First-principles data

- YbNiSn in Pnma: r²SCAN+rVV10 unit cell volume (Z = 4) 236.5 Å³
- Pt2Ag3 in R-3m: DFT-PBEsol unit cell volume (hexagonal axes, Z = 3) 236.4 Å³
- GeZnO2 in P-4m2: SevenNet-l3i5 (machine-learned potential) unit cell volume 60.18 Å³, number of atoms in the cell 4
- Ni3Mo6GeN2 in C2: DFT-r2SCAN unit cell volume 1780 Å³, number of atoms in the cell 144
- Pb6Se5Te in P3m1: DFT-r2SCAN unit cell volume 445.8 Å³, number of formula units Z 1
- CuZrGe in Pnma: DFT-r2SCAN unit cell volume (12 atoms) 193.4 Å³
- Sr10InRu4O20 in I4/m: DFT-r2SCAN unit cell volume 984.2 Å³, number of atoms in the cell 70
- Ba2Al2As3 in C2/m: r²SCAN+rVV10 unit cell volume 773.1 Å³, number of formula units Z 4, volume per atom 27.61 Å³
- RuCa2K3O6 in C2/m: DFT-r2SCAN unit cell volume (24 atoms) 350.6 Å³
- SnZn2Co2Ge in Amm2: DFT-r2SCAN unit cell volume 187.0 Å³, number of atoms in the cell 12
- PdLa3Ge3 in Imm2: PET-OMat-S (machine-learned potential) unit cell volume (14 atoms) 361.0 Å³
- Ag7Cu in R-3m: DFT-r2SCAN unit cell volume (hexagonal axes) 398.4 Å³, number of formula units Z 3
- Ca2Ge2Se3Te3 in Cm: DFT-PBEsol unit cell volume 553.8 Å³, number of formula units Z 2
- tetragonal WO3 in P4/nmm: WC unit cell volume 111.2 Å³, number of atoms in the cell 8
- defect chalcopyrite HgGa2Se4 in I-4: DFT-PBEsol unit cell volume (14 atoms) 354.7 Å³
- IrTeBr in P3m1: r²SCAN+rVV10 unit cell volume (Z = 1) 76.83 Å³
- Al4Ga2PAs5 in Cm: DFT-PBEsol unit cell volume (24 atoms) 537.9 Å³
- Pt8Mn in I4/mmm: DFT-r2SCAN unit cell volume 272.5 Å³, number of atoms in the cell 18
- IrFeMgS4 in Imma: DFT-r2SCAN unit cell volume 512.1 Å³, number of formula units Z 4
- In2CdS4 in I-4: DFT-PBEsol unit cell volume (Z = 2) 353.1 Å³
- PbHgPt in Imma: DFT-PBE (remark: doubtful: it relaxed to a cell whose proportions differ from the given one's by over 8%) unit cell volume 269.4 Å³, number of atoms in the cell 12
- BaGaP2O8 in C2/m: DFT-PBEsol unit cell volume (Z = 2) 323.2 Å³, volume per atom 13.47 Å³
- stannite InZn2CuSe4: r²SCAN+rVV10 unit cell volume 372.8 Å³, number of atoms in the cell 16, volume per atom 23.30 Å³
- Pd2YAg in P4/mmm: DFT-PBEsol unit cell volume (4 atoms) 71.45 Å³
- rutile VO2 in P42/mnm: DFT-PBE unit cell volume 59.63 Å³, number of atoms in the cell 6
- Ba5Sr2Au2 in P-3m1: MACE-MPA-0 (machine-learned potential) unit cell volume 469.4 Å³, number of atoms in the cell 9, volume per atom 52.15 Å³
- Nb2Cr3Mo in R-3m: DFT-r2SCAN unit cell volume (hexagonal axes) 263.2 Å³, number of formula units Z 3
- Zr2CS MAX phase in P63/mmc: DFT-r2SCAN unit cell volume 124.1 Å³, number of atoms in the cell 8, volume per atom 15.51 Å³
- VCsSSe2 in P-1: DFT-PBEsol unit cell volume (10 atoms) 280.2 Å³
- ZrPbO2Se in P4/mmm: SevenNet-l3i5 (machine-learned potential) unit cell volume (5 atoms) 97.39 Å³
- AuLaO2 in R-3m: DFT-HSE06 unit cell volume (hexagonal axes) 232.1 Å³, number of formula units Z 3, volume per atom 19.34 Å³
- NaCrVCl6 in P-31c: r²SCAN+U unit cell volume 414.5 Å³, number of formula units Z 2